Computed values

- NiAs-type chromium monoantimonide in P6$_{3}$/mmc: DFT-r2SCAN color coordinate L* 76, a* -2, color parameter b* 2, C*$_{ab}$ 2